Simulation summary

Boltzmann equation in r2SCAN+U gives ZnFeGe2O6 (C2/c) (remark: without scattering by spins) a r2SCAN+U Boltzmann-transport phonon thermal conductivity anisotropy factor (highest/lowest direction) at T = 300 K of 1.89, a lattice thermal conductivity along the least conductive direction at 300 K (r2SCAN+U) of 3.84 W/m-K and a Tr(κph)/3 at 300 K from the phonon Boltzmann equation at the r2SCAN+U level of 5.06 W/m-K.